DFT results

Ge$_{2}$SiC (No. 115), uniaxial strain ε = -1% along [001] by GGA-PBEsol -> aggregate shear-wave velocity V$_{S}$ 3.974 km s⁻¹, Debye temperature derived from elastic moduli 517.9 K